Simulation summary

Crystal & Space group & Theory & Result \\
\hline
TiWAl$_{6}$ & #123 & PW91 & volume of the conventional unit cell (8 atoms) 123.7 Å³ \\
Pd3Tl & Pm-3m & r²SCAN & volume of the unit cell 66.24 Å³; number of formula units Z 1 \\